Crystal	Space group	Method	Result
Ca2Rh2GeSi	P4mm, no. 99	r²SCAN	interband ε2 (3 eV) 9.7; interband ε2 (5 eV) 6.3
ZrNb2C3	Immm	r²SCAN	interband ε2 (3 eV) 8.8; interband ε2 (5 eV) 12
Eu3HgO	Pm-3m, no. 221	r²SCAN+rVV10	interband ε2 (0.5 eV) 36; interband ε2 (0.75 eV) 41; interband ε2 (1 eV) 17; interband ε2 (1.25 eV) 14; interband ε2 (1.5 eV) 11; interband ε2 (2 eV) 10
Zr2Cu2GeSiP2	P-4m2, no. 115	r²SCAN	interband ε2 (3 eV) 16; interband ε2 (5 eV) 13